crystal, space group, functional, remark, result
TaWCo6, #123, CHGNet 0.3.0 (machine-learned potential), -, unit cell volume (Z = 1) 94.99 Å³
Pd4Cu5Sn3, #156, LDA, -, volume of the conventional unit cell 172.6 Å³; number of formula units Z 1
delafossite copper scandium oxide, #166, HSE06, doubtful: the cell isn't fully relaxed, volume of the unit cell (hexagonal axes) 156.5 Å³; number of atoms in the cell 12
PaVO4F, #12, r²SCAN, -, unit cell volume (28 atoms) 426.7 Å³; volume per atom 15.24 Å³
Li2TiMoO6, #123, PBE, -, unit cell volume 114.7 Å³; number of formula units Z 1; volume per atom 11.47 Å³
TaRuRhGa, #119, r²SCAN, -, unit cell volume 117.4 Å³; number of formula units Z 2
ScHSe, P-6m2, r²SCAN, -, volume of the unit cell (3 atoms) 41.70 Å³; volume per atom 13.90 Å³
Ti3SnO8, Immm, HSE06, -, conventional cell volume 258.2 Å³; number of atoms in the cell 24
Cu7Ag, #139, r²SCAN, -, cell volume 195.0 Å³; number of formula units Z 2
Sb3Ga2PAs4, #44, HSE06, -, volume of the unit cell 544.3 Å³; number of formula units Z 2
Ta3SbO10, P4mm, PBE, -, unit cell volume 267.3 Å³; number of atoms in the cell 14; volume per atom 19.10 Å³
SnGe, #187, HSE06, -, unit cell volume 230.1 Å³; number of atoms in the cell 8; volume per atom 28.76 Å³
NaAu3Se2, #164, vdW-DF-cx, -, unit cell volume 151.2 Å³; number of formula units Z 1
LaRhSn3, #107, PBEsol, -, cell volume 244.5 Å³; number of formula units Z 2; volume per atom 24.45 Å³
Pd7Pb8, #10, r²SCAN, -, unit cell volume 333.6 Å³; number of atoms in the cell 15; volume per atom 22.24 Å³
Sr2Zn2GeSn, #187, PBEsol, -, volume of the unit cell (6 atoms) 153.2 Å³
GaB3N4, P-43m, MACE-MPA-0+D3(BJ) (machine-learned potential), -, unit-cell volume (Z = 1) 56.47 Å³; volume per atom 7.059 Å³
indium monochloride (InCl), #63, rev-vdW-DF2, -, unit cell volume (8 atoms) 233.1 Å³
wurtzite indium monoarsenide, #186, HISS, -, unit cell volume (4 atoms) 111.5 Å³; volume per atom 27.89 Å³
Ta6InBi, Pm-3, PET-MAD-S 1.6 (machine-learned potential), -, cell volume (Z = 1) 150.5 Å³
InSc, #123, PBEsol+SOC, -, unit cell volume (Z = 1) 43.19 Å³
LaIn3, #221, PBEsol, -, cell volume V (Z = 1) 104.1 Å³
bismuth thiobromide (BiSBr), #59, vdW-DF, -, unit cell volume 205.8 Å³; number of atoms in the cell 6
Cs2AgO, C2/m, r²SCAN, -, unit cell volume 542.7 Å³; number of formula units Z 4